Computed values

r²SCAN gives tetragonal Sn3Ca5 (I4/mcm, No. 140) a magnetization of 0.028 T and a spin polarization ratio at the Fermi level of -34 %.